Simulation summary

Formula & Symmetry & Functional & Remark & Result \\
\hline
Sr$_{2}$CuSb & Fm$\bar{3}$m & HSE06 & - & unit cell volume (Z = 4) 489.6 Å³ \\
TiN & - & PBE & - & unit cell volume 76.72 Å³; number of atoms in the cell 8; volume per atom 9.590 Å³ \\
MoFe$_{2}$B$_{4}$ & Immm & r2SCAN & - & unit cell volume (14 atoms) 117.2 Å³ \\
Ba2Mn2VF12 & P-1 & PBE+U & - & unit cell volume 258.4 Å³; number of formula units Z 1 \\
Li4Ca4Sb3As & P-62m & r2SCAN+rVV10 & - & unit cell volume 863.3 Å³; number of formula units Z 3; volume per atom 23.98 Å³ \\
TlPbMnBr$_{5}$ & C2/c & r2SCAN+U+rVV10 & - & unit cell volume (32 atoms) 1132 Å³ \\
Mg$_{2}$Au$_{2}$Ga & P$\bar{3}$m1 & r2SCAN & - & unit cell volume (Z = 1) 95.55 Å³ \\
β-CoAl & - & LDA & - & unit cell volume (Z = 1) 21.80 Å³ \\
BaInZn$_{2}$Ge & Imm2 & SevenNet-l3i5 (machine-learned potential) & - & unit cell volume (Z = 2) 242.8 Å³; volume per atom 24.28 Å³ \\
TiCu3Zn4 & P4/mmm & r2SCAN & - & unit cell volume (8 atoms) 105.7 Å³; volume per atom 13.21 Å³ \\
Cu$_{2}$VO$_{5}$ & C2/m & r2SCAN & - & unit cell volume 392.6 Å³; number of atoms in the cell 32 \\
PtCl2Br2 & P2/m & HSE06+D3(BJ) & doubtful & unit cell volume (5 atoms) 118.5 Å³ \\